Calculated properties

According to r²SCAN, LaOBr (P4/nmm) has a conventional cell volume (Z = 2) of 130.8 Å³.
At the PBE level, YPt2Si2 (P4/nmm) shows a conventional cell volume of 174.3 Å³ and a number of formula units Z of 2.